Calculated properties

Measurements on Zn3(AsO4)2 (phase not stated) find a density of 4.913 g/cm³ (288 K). According to r²SCAN, zinc orthoarsenate (#15) has an E_hull of 0.0 meV/atom, a cohesive energy per atom of 4.05 eV per atom and a ρ of 4.52 g/cm^3.
According to r2SCAN+rVV10, the calcium lead iodide Ca2PbI6 (#166) has an E_hull of 1 meV/atom, a cohesive energy per atom of 3.28 eV per atom, a ρ of 4.72 g/cm^3 and an E_form (SOC) of -1.434 eV per atom.
According to r2SCAN+rVV10, the lithium yttrium uranium selenide LiYUSe4 (#74) has an E_hull of 33 meV/atom, a cohesive energy per atom of 4.99 eV per atom, a ρ of 5.45 g/cm^3 and an E_form (SOC) of -1.740 eV per atom.
At the r2SCAN+rVV10 level, the cesium potassium hydride Cs2K3H5 (#12) shows an E_hull of 19 meV/atom, a cohesive energy per atom of 1.89 eV per atom and a ρ of 2.48 g/cm^3.
At the r2SCAN+rVV10 level, the potassium lead neptunium sulfide K2PbNpS4 (#10) shows an E_hull of 0.0 meV/atom, a cohesive energy per atom of 4.27 eV per atom, a ρ of 4.97 g/cm^3 and an E_form (SOC) of -1.464 eV per atom.
At the r2SCAN+rVV10 level, KPtH2Cl8 (P-1) shows an E_hull of 68 meV/atom, a cohesive energy per atom of 2.72 eV per atom, a ρ of 3.10 g/cm^3 and an E_form (SOC) of -0.869 eV per atom.
At the r2SCAN+rVV10 level, Ni(N2H4)3(NO3)2 (#165) shows an E_hull of 377 meV/atom, a cohesive energy per atom of 3.63 eV per atom and a ρ of 2.24 g/cm^3.
According to r2SCAN+rVV10, the barium palladium telluride BaPdTe (#194) has an E_hull of 48 meV/atom, a cohesive energy per atom of 4.42 eV per atom, a ρ of 7.13 g/cm^3 and an E_form (SOC) of -1.351 eV per atom.
According to r²SCAN, the strontium zinc palladium oxide Sr2ZnPdO5 (#36) has an E_hull of 63 meV/atom, a cohesive energy per atom of 4.51 eV per atom and a ρ of 5.92 g/cm^3.
According to r²SCAN, the lithium calcium tantalum oxide Li2CaTa2O7 (#139) has an E_hull of 31 meV/atom, a cohesive energy per atom of 6.44 eV per atom, a ρ of 6.27 g/cm^3 and an E_form (SOC) of -3.014 eV per atom.
According to r2SCAN+rVV10, C6H4Cl2N2O (#15) has an E_hull of 250 meV/atom, a cohesive energy per atom of 4.91 eV per atom and a ρ of 1.85 g/cm^3.
At the r²SCAN level, the gallium titanium oxide Ga4TiO8 (#12) shows an E_hull of 5 meV/atom, a cohesive energy per atom of 5.35 eV per atom and a ρ of 5.21 g/cm^3.
According to r²SCAN, MgZnS2 (R3m) has an E_hull of 34 meV/atom, a cohesive energy per atom of 3.57 eV per atom and a ρ of 3.03 g/cm^3.
At the r²SCAN level, Zr3SnO8 (I-42m) shows an E_hull of 54 meV/atom, a cohesive energy per atom of 6.81 eV per atom, a ρ of 6.32 g/cm^3 and an E_form (SOC) of -3.218 eV per atom.
According to r²SCAN, BaGa2O3S (#44) has an E_hull of 14 meV/atom, a cohesive energy per atom of 4.93 eV per atom and a ρ of 4.85 g/cm^3.
At the r2SCAN+rVV10 level, Rb2Na3CuAs2 (P63/mmc) shows an E_hull of 40 meV/atom, a cohesive energy per atom of 2.35 eV per atom and a ρ of 3.26 g/cm^3.
At the r²SCAN level, the rubidium barium cadmium fluoride Rb2BaCdF6 (#14) shows an E_hull of 55 meV/atom, a cohesive energy per atom of 4.12 eV per atom and a ρ of 4.46 g/cm^3.
According to r²SCAN, EuYCuSeS2 (#63) has an E_hull of 18 meV/atom, a cohesive energy per atom of 4.97 eV per atom and a ρ of 5.48 g/cm^3.
According to r2SCAN+rVV10, the barium calcium telluride Ba4CaTe5 (#166) has an E_hull of 18 meV/atom, a cohesive energy per atom of 4.42 eV per atom, a ρ of 5.00 g/cm^3 and an E_form (SOC) of -2.051 eV per atom.
At the r2SCAN+rVV10 level, C13H9BrN2 (#2) shows an E_hull of 334 meV/atom, a cohesive energy per atom of 5.19 eV per atom and a ρ of 1.68 g/cm^3.
According to r2SCAN+rVV10, the sodium lead indium iodide NaPb2InI6 (#146) has an E_hull of 54 meV/atom, a cohesive energy per atom of 2.65 eV per atom, a ρ of 5.13 g/cm^3 and an E_form (SOC) of -0.727 eV per atom.
At the r²SCAN level, the Rb-K-Cd-Sn compound RbKCdSn (#38) shows an E_hull of 5 meV/atom, a cohesive energy per atom of 1.76 eV per atom, a ρ of 3.69 g/cm^3 and an E_form (SOC) of -0.283 eV per atom.
According to r2SCAN+rVV10, the francium lithium arsenide FrLi2As (#59) has an E_hull of 0.0 meV/atom, a ρ of 4.77 g/cm^3 and an E_form (SOC) of -0.695 eV per atom.
At the r²SCAN level, the cesium uranium molybdenum oxide Cs4U3Mo3O20 (#1) shows an E_hull of 0.0 meV/atom, a cohesive energy per atom of 5.79 eV per atom, a ρ of 5.34 g/cm^3 and an E_form (SOC) of -2.713 eV per atom.